formula	space group	expt.	functional	result
BaCo2Si	P63/mmc	-	PBEsol+DMFT	electronic heat capacity coefficient γ 19.152 mJ/(mol K²)
TaVP	P-62m	-	DFT (r2SCAN)	energy above hull 22 meV/atom; cohesive energy 6.23 eV/atom; states at Fermi level 0.42 per eV per atom; unenhanced Sommerfeld coefficient 2.97 mJ/(mol K²); density 10.59 g/cm³; formation energy with spin-orbit coupling -0.889 eV/atom
Ba2PPt8	Amm2	-	DFT (r2SCAN)	energy above hull 0.0 meV/atom; cohesive energy 5.55 eV/atom; states at Fermi level 0.38 per eV per atom; unenhanced Sommerfeld coefficient 9.9 mJ/(mol K²); density 14.5 g/cm³; formation energy with spin-orbit coupling -0.700 eV/atom
Ba3S7V2	P63	-	r²SCAN+rVV10	isochoric heat capacity (50 K) 89 J/(mol K); isochoric heat capacity (100 K) 176 J/(mol K); isochoric heat capacity (200 K) 250 J/(mol K); isochoric heat capacity (298 K) 274 J/(mol K); isochoric heat capacity (600 K) 292 J/(mol K); isochoric heat capacity (1000 K) 296 J/(mol K)
B2Ru2Sm	Fddd	-	DFT (r2SCAN)	energy above hull 0.0 meV/atom; states at Fermi level 0.34 per eV per atom; unenhanced Sommerfeld coefficient 4.00 mJ/(mol K²); density 8.53 g/cm³
C2N3Ti4W	R3m	-	PBEsol+DMFT	electronic heat capacity coefficient γ 9.96 mJ/(mol K²)
Ti3Co2Ag	P4/mmm	-	PBEsol+DMFT	electronic heat capacity coefficient γ 29.370 mJ/(mol K²)
Cu2MnO6Te	R3	-	r²SCAN+U	energy above hull 69 meV/atom; states at Fermi level 0.12 per eV per atom; unenhanced Sommerfeld coefficient 2.9 mJ/(mol K²); density 6.15 g/cm³; formation energy with spin-orbit coupling -1.187 eV/atom
NaSrP	P-62m	-	PET-OMAD-S (machine-learned potential)	lowest optical phonon at the zone centre (negative if imaginary) 89.17 cm⁻¹; mean linear thermal expansion coefficient at 300 K 18.87 10⁻⁶/K; thermal expansion coefficient across the c axis at 300 K 15.89 10⁻⁶/K; thermal expansion coefficient along the c axis at 300 K 24.82 10⁻⁶/K; mean Grüneisen parameter at 300 K 1.353; heat capacity at constant pressure at 300 K 72.69 J/(mol K)
B6Ni21Sn2	Fm-3m	-	DFT (r2SCAN)	energy above hull 0.0 meV/atom; cohesive energy 5.14 eV/atom; states at Fermi level 0.55 per eV per atom; unenhanced Sommerfeld coefficient 37.4 mJ/(mol K²); density 8.84 g/cm³; formation energy with spin-orbit coupling -0.261 eV/atom
Cu2GeNi	I4/mmm	-	DFT (r2SCAN)	energy above hull 84 meV/atom; cohesive energy 4.13 eV/atom; states at Fermi level 0.34 per eV per atom; unenhanced Sommerfeld coefficient 3.24 mJ/(mol K²); density 9.06 g/cm³
GaI4Tl	P21/c	-	r²SCAN+rVV10	isochoric heat capacity (50 K) 100.8 J/(mol K); isochoric heat capacity (100 K) 128.4 J/(mol K); isochoric heat capacity (200 K) 142.8 J/(mol K); isochoric heat capacity (298 K) 146.4 J/(mol K); isochoric heat capacity (600 K) 148.8 J/(mol K); isochoric heat capacity (1000 K) 149.4 J/(mol K)
MnB	Cmcm	MnB (Pnma): Sommerfeld coefficient = 5.48 mJ/(mol K²)	PBEsol+DMFT	electronic heat capacity coefficient γ 18.252 mJ/(mol K²)
HfO2	P42/nmc	HfO2 (phase not stated): standard entropy = 59.3 J/(mol K) (298 K)	DFT (r2SCAN)	entropy at 298.15 K 60.63 J/(mol K)
Ag3CuF7	Cm	-	DFT (r2SCAN)	isochoric heat capacity (50 K) 76 J/(mol K); isochoric heat capacity (100 K) 148 J/(mol K); isochoric heat capacity (200 K) 221 J/(mol K); isochoric heat capacity (298 K) 246 J/(mol K); isochoric heat capacity (600 K) 267 J/(mol K); isochoric heat capacity (1000 K) 272 J/(mol K)
AlAu2EuSi	P4/nmm	-	DFT (r2SCAN)	energy above hull 0.0 meV/atom; cohesive energy 4.15 eV/atom; states at Fermi level 0.50 per eV per atom; unenhanced Sommerfeld coefficient 5.85 mJ/(mol K²); density 10.07 g/cm³; formation energy with spin-orbit coupling -0.725 eV/atom
Co9Si2Tb	I41/amd	-	DFT (r2SCAN)	energy above hull 94 meV/atom; states at Fermi level 0.72 per eV per atom; unenhanced Sommerfeld coefficient 20.3 mJ/(mol K²); density 8.45 g/cm³; net moment without 4f moments 12.74 μB per formula unit
LiFe2F6	P42nm	-	r²SCAN+U	isochoric heat capacity (50 K) 27.9 J/(mol K); isochoric heat capacity (100 K) 84.6 J/(mol K); isochoric heat capacity (200 K) 157.5 J/(mol K); isochoric heat capacity (298 K) 188.1 J/(mol K); isochoric heat capacity (600 K) 214.2 J/(mol K); isochoric heat capacity (1000 K) 220.5 J/(mol K)
Ir2Pd3	R-3m	-	DFT (r2SCAN)	energy above hull 31 meV/atom; cohesive energy 5.28 eV/atom; states at Fermi level 1.26 per eV per atom; unenhanced Sommerfeld coefficient 14.85 mJ/(mol K²); density 16.03 g/cm³; formation energy with spin-orbit coupling 0.025 eV/atom
ordered Hf0.75Ti0.25N	R-3m	-	DFT (r2SCAN)	energy above hull 43 meV/atom; cohesive energy 7.25 eV/atom; states at Fermi level 0.32 per eV per atom; unenhanced Sommerfeld coefficient 1.50 mJ/(mol K²); density 11.95 g/cm³; formation energy with spin-orbit coupling -1.877 eV/atom
Au3HfMg2	P4/mmm	-	DFT (r2SCAN)	energy above hull 35 meV/atom; cohesive energy 3.91 eV/atom; states at Fermi level 0.40 per eV per atom; unenhanced Sommerfeld coefficient 5.70 mJ/(mol K²); density 12.49 g/cm³; formation energy with spin-orbit coupling -0.581 eV/atom
Be3Ga2Nb3	Cmcm	-	DFT (r2SCAN)	energy above hull 18 meV/atom; cohesive energy 4.91 eV/atom; states at Fermi level 0.28 per eV per atom; unenhanced Sommerfeld coefficient 5.28 mJ/(mol K²); density 6.89 g/cm³
Ba6I3SbSe2	C2/m	-	r²SCAN+rVV10	energy above hull 0.0 meV/atom; cohesive energy 4.07 eV/atom; states at Fermi level 0.37 per eV per atom; unenhanced Sommerfeld coefficient 10.6 mJ/(mol K²); density 5.07 g/cm³; formation energy with spin-orbit coupling -1.903 eV/atom
Bi5Sr	Cmmm	-	r²SCAN+rVV10	energy above hull 99 meV/atom; cohesive energy 2.71 eV/atom; states at Fermi level 0.48 per eV per atom; unenhanced Sommerfeld coefficient 6.78 mJ/(mol K²); density 9.86 g/cm³; formation energy with spin-orbit coupling -0.270 eV/atom
LaRh3Sb2	C2/m	-	DFT (r2SCAN)	energy above hull 0.0 meV/atom; cohesive energy 5.05 eV/atom; states at Fermi level 0.31 per eV per atom; unenhanced Sommerfeld coefficient 4.44 mJ/(mol K²); density 9.52 g/cm³; formation energy with spin-orbit coupling -0.817 eV/atom
IrRu	P4/mmm	-	DFT-LDA	lowest optical phonon at the zone centre (negative if imaginary) 159.4 cm⁻¹; mean linear thermal expansion coefficient at 300 K 6.151 10⁻⁶/K; thermal expansion coefficient across the c axis at 300 K 5.802 10⁻⁶/K; thermal expansion coefficient along the c axis at 300 K 6.848 10⁻⁶/K; mean Grüneisen parameter at 300 K 2.428; heat capacity at constant pressure at 300 K 49.00 J/(mol K)
MgMn2O8P2	P-1	-	r²SCAN+U	isochoric heat capacity (50 K) 31 J/(mol K); isochoric heat capacity (100 K) 90 J/(mol K); isochoric heat capacity (200 K) 170 J/(mol K); isochoric heat capacity (298 K) 218 J/(mol K); isochoric heat capacity (600 K) 283 J/(mol K); isochoric heat capacity (1000 K) 308 J/(mol K)
Ba3CuPt8	R3m	-	DFT (r2SCAN)	energy above hull 105 meV/atom; cohesive energy 5.23 eV/atom; states at Fermi level 0.63 per eV per atom; unenhanced Sommerfeld coefficient 17.8 mJ/(mol K²); density 13.91 g/cm³; formation energy with spin-orbit coupling -0.568 eV/atom
AcCoGeH	P4/nmm	-	DFT (r2SCAN)	energy above hull 34 meV/atom; cohesive energy 4.21 eV/atom; states at Fermi level 0.40 per eV per atom; unenhanced Sommerfeld coefficient 3.80 mJ/(mol K²); density 8.26 g/cm³; formation energy with spin-orbit coupling -0.590 eV/atom
SrRh2B2	Fddd	-	DFT (r2SCAN)	energy above hull 0.0 meV/atom; cohesive energy 5.66 eV/atom; states at Fermi level 0.18 per eV per atom; unenhanced Sommerfeld coefficient 2.10 mJ/(mol K²); density 6.94 g/cm³
NaZnSb	Pbca	-	r²SCAN, harmonic	ratio of the lowest phonon gap's upper edge to its lower (1 if there is no gap) by r2SCAN 1.12; zero-point energy by r2SCAN 23.6 meV per atom; vibrational entropy at 298 K by r2SCAN 118.8 J/(mol K)
AuGa2Ni2	P4/mbm	-	DFT (r2SCAN)	energy above hull 66 meV/atom; cohesive energy 3.94 eV/atom; states at Fermi level 0.40 per eV per atom; unenhanced Sommerfeld coefficient 4.65 mJ/(mol K²); density 11.34 g/cm³; formation energy with spin-orbit coupling -0.259 eV/atom